## Sb2Te2SeS (P-1, no. 2)
PET-OMAD-S+D3(BJ) (machine-learned potential) results
unit cell volume (12 atoms): 310.8 Å³